First-principles data

Formula; Symmetry; Case; Functional; Remark; Result
γ-indium(II) selenide; -; T = 600 K; r2SCAN+rVV10; -; "median group velocity of heat-carrying phonons along the direction of lowest thermal conductivity 0.95 km s⁻¹; median phonon lifetime (heat-carrying modes, minimum-κ direction) 33 ps"
ReTeS; F4̄3m, no. 216; -; HSE06 + spin-orbit coupling; -; "undoped Seebeck coefficient at room temperature 128 μV K⁻¹; undoped Seebeck coefficient at 600 K 198 μV K⁻¹; undoped Seebeck coefficient at 900 K 221 μV K⁻¹"
FeMoO₄Cl; P4/nmm, no. 129; nanosheet, 2L; r2SCAN+rVV10; not the ground state; energy of cleavage 0.51 J m-2
K₃VSi₂O₇; Cmcm, no. 63; -; HSE; -; magnitude of the largest V magnetic moment within atomic spheres 1.57 μB